First-principles data

crystal; symmetry; theory; result
potassium barium gallium germanide (K2Ba2GaGe2); R-3m; r2SCAN; unit cell volume (hexagonal axes, 21 atoms) 790.6 Å³
AlScGe2O7; C2; SevenNet-l3i5 (machine-learned potential); "unit cell volume 257.0 Å³; number of formula units Z 2"